First-principles data

Formula & Space group & Method & Remark & Result \\
\hline
Sn3Ge3Si4 & Imm2, No. 44 & GFN1-xTB (tight binding) & - & unit-cell volume 511.2 Å³; number of formula units Z 2 \\
RbTlBa2Cl6 & R3, No. 146 & PET-OMAD-S (machine-learned potential) & - & volume of the unit cell (hexagonal axes) 1107 Å³; number of formula units Z 3 \\
Ce3UN6 & R-3 & r²SCAN & - & unit cell volume (hexagonal axes) 964.8 Å³; number of formula units Z 6; volume per atom 16.08 Å³ \\
Sr5W3O14 & P2_1/c, No. 14 & r2SCAN+U & - & unit cell volume (44 atoms) 616.4 Å³ \\
Ca2MnSi2O7 & P-42_1m, No. 113 & PBE+U & - & unit cell volume 329.0 Å³; number of formula units Z 2 \\
Al5BP6 & C2/m, No. 12 & PBEsol & - & unit-cell volume (24 atoms) 373.1 Å³; volume per atom 15.55 Å³ \\
B4P2AsSb & Pmm2, No. 25 & GFN1-xTB (tight binding) & - & volume of the conventional unit cell (8 atoms) 106.3 Å³ \\
Cs2Sn2PtS4 & Fmmm, No. 69 & r²SCAN & - & unit cell volume (Z = 4) 1198 Å³ \\
AuIrO4 & P-1 & r²SCAN & - & unit cell volume 148.4 Å³; number of atoms in the cell 12 \\
FeCo2S4 & C2/m, No. 12 & PBEsol & - & conventional cell volume (14 atoms) 181.6 Å³; volume per atom 12.97 Å³ \\
Y3ScPd2 & Immm & r²SCAN & - & volume of the conventional unit cell 296.3 Å³; number of atoms in the cell 12 \\
AlSiCN & P3m1, No. 156 & HSE06 & - & unit cell volume 42.28 Å³; number of formula units Z 1 \\
LiSrCuCl5F & P1 & HISS & - & conventional cell volume 192.5 Å³; number of atoms in the cell 9 \\
Y6AlCr2N3 & C2/m, No. 12 & r²SCAN & not the ground state & volume of the conventional unit cell (24 atoms) 483.6 Å³; volume per atom 20.15 Å³ \\
LiRbTe & F-43m, No. 216 & WC & - & cell volume (12 atoms) 466.5 Å³ \\
YInS3 & P2_1/m, No. 11 & HSE06+D3 & - & conventional cell volume (Z = 2) 261.8 Å³ \\
rutile VO2 & - & r²SCAN & - & cell volume 58.34 Å³; number of formula units Z 2 \\
Pb3Hg3S2Te4 & P3m1, No. 156 & PBEsol & - & unit-cell volume (Z = 1) 431.2 Å³; volume per atom 35.93 Å³ \\
ScHfOs2 & Fm-3m, No. 225 & r²SCAN & - & unit cell volume 267.0 Å³; number of atoms in the cell 16 \\
Rb4Ge(P2Se6)2 & Pca21 & LDA & - & conventional cell volume 2302 Å³; number of atoms in the cell 84 \\
ordered GaSb0.875P0.125 & F-43m, No. 216 & HSE06 & - & unit-cell volume 1776 Å³; number of atoms in the cell 64 \\
Mg3YZn3 & P63/m & PBEsol & - & unit-cell volume 274.1 Å³; number of formula units Z 2 \\
ordered Cd0.5Zn0.5Se & P3m1, No. 156 & PET-OMAD-S (machine-learned potential) & - & volume of the unit cell (12 atoms) 302.4 Å³; volume per atom 25.20 Å³ \\
BaMn2As2 & I4/mmm & PBEsol & not the ground state & unit-cell volume 194.4 Å³; number of atoms in the cell 10; volume per atom 19.44 Å³ \\